Computed values

## CuInSeS (I2₁2₁2₁)
r2SCAN results
volume: 22.8 A^3/atom

## CuAsP (P2₁/c)
r2SCAN results
remark: without LO-TO splitting
highest Γ-point phonon frequency: 473 1/cm

## Na₅AsSe₄Br₂ (Amm2), (110)-oriented surface
r2SCAN+rVV10 results
specific surface energy: 0.36 J/m2

## Cd7Zn8SnTe12Se4 (P1)
HSEsol results
volume: 29.6 A^3/atom

## LaInSiSn (Pmmm)
PET-OMAD-S (machine-learned potential) results
min. optical phonon freq. at Γ (imag. as negative): -91.85 1/cm

## film of trigonal Sb₂Te (0001) on rhombohedral Ga₂O₃ (0001)
r2SCAN+rVV10 results
remark: this method failed a lab check: work of separation
work per unit area to separate the interface into two free surfaces: 0.45 J/m2

## BaHf(BO3)2 (R-3c), F on O's site, in the growth that favours it most
r2SCAN with HSE06 band edges results
remark: further charges may be stable
E_f(q = +1, EF = E_VBM): -2.69 eV
E_f(q = 0, EF = E_VBM): 2.48 eV
E_f(q = -1, EF = E_VBM): 6.85 eV

## ScHfZnGa (F-43m)
r2SCAN results
avg. Bader charge (Sc): 1.39 e
avg. Bader charge (Hf): 0.96 e
avg. Bader charge (Zn): -1.00 e
avg. Bader charge (Ga): -1.36 e

## PuPd (Pnma)
r2SCAN results
C_abs/V of a small sphere in water (400–700 nm): 18 μm²/μm³
C_abs/V of a small sphere in water (700–1350 nm): 5.3 μm²/μm³

## BaBiO₂Cl (Cmcm), for T = 300 K
r2SCAN results
median heat-carrier speed in the least thermally conductive direction: 1.2 km/s
τ_median of heat carriers along the axis of smallest κ: 23 ps

## MgCoAs₂O₇ (P2₁/c)
r2SCAN+U results
Mg-site Vzz: -0.85 ×10²¹ V/m²
electric field gradient asymmetry η at the magnesium nucleus: 0.60
magnitude of e²qQ/h at the Mg site: 4.08 MHz
highest pure quadrupole resonance frequency of magnesium: 1.16 MHz
Co-site Vzz: -8.41 ×10²¹ V/m²
electric field gradient asymmetry η at the cobalt nucleus: 0.68

## MgAg4Au4 (I4/mmm)
r2SCAN results
Fermi-level DOS projected onto Ag 4d orbitals (per eV per Ag atom): 0.050
Fermi-level DOS projected onto Au 5d orbitals (per eV per Au atom): 0.076

## BaPd(SO4)2 (C2/m), holes
HSE06+SOC results
remark: The holes are so heavy that they may hop rather than move in bands, which the calculation assumes
Seebeck coefficient at 900 K and a carrier concentration of 1e+18 cm⁻³: 798 μV K⁻¹
Seebeck coefficient at 900 K and a carrier concentration of 1e+19 cm⁻³: 599 μV K⁻¹
Seebeck coefficient at 900 K and a carrier concentration of 1e+20 cm⁻³: 400 μV K⁻¹
Seebeck coefficient at 900 K and a carrier concentration of 1e+21 cm⁻³: 196 μV K⁻¹

## FePtBr6 (C2/c)
r2SCAN+U+rVV10 shifted to the HSE06 gap results
n (λ = 589 nm, E nearly ⊥ ab): 2.81
refractive index for 589 nm light polarised parallel to the b-axis: 2.86
589 nm refractive index along an indicatrix axis inclined at 10° to a: 2.89

## TaNbCrRu (P4mm)
RPA@PBEsol results
remark: doubtful: it includes the strain energy of another functional's geometry
formation enthalpy: -0.26 eV/atom

## SrAu₄Sn (F-43m)
PBEsol results
incompressibility: 102 GPa

## NpGe₃ (Pm-3m)
r2SCAN results
density: 9.82 g/cc

## YPt₃P (I4mm), (100)-oriented surface, 4.0 Å slab
MS1 results
DOS within ~0.2 eV of EF: 0.442 states/eV per atom

## scandium-oxygen glass (40 at.% Sc and 60 at.% O), interstitial carbon atom (Cᵢ), site average
HSE06 results
remark: this method missed its lab check; a learned potential made the glass
vertical charge transition level above the VBM, charge -4 to -3: 2.73 eV
unrelaxed charge transition level, energy below E_CBM, -4 → -3 in the -4 geometry: 2.76 eV

## Ca₃Pd₄Bi₈ (Pbam)
r2SCAN+rVV10 results
width of the hyperbolic region: 0.00 eV
avg. Im ε_inter for λ from 800 to 2500 nm: 44

## Cu₃In₂Ge (P6/mmm)
PBEsol results
DOS within ~0.2 eV of EF: 0.371 states/eV per atom

## CsRb₂UO₄ (C2/m)
r2SCAN+U results
number of 5p electrons per cesium atom in filled states: 5.9
mean energy of the filled cesium 5p states measured from the valence band edge: -8.81 eV
number of 4p electrons per rubidium atom in filled states: 5.9
mean energy of the filled rubidium 4p states measured from the valence band edge: -11.59 eV
number of 6d electrons per uranium atom in filled states: 1.7
mean energy of the filled uranium 6d states measured from the valence band edge: -3.51 eV

## In₂Cr₂F₇ (Cmmm)
r2SCAN+U results
formation enthalpy: -2.36 eV/atom

## BaCr₂As₂ (I4/mmm), (103)-oriented surface
PBEsol results
specific surface energy: 0.93 J/m2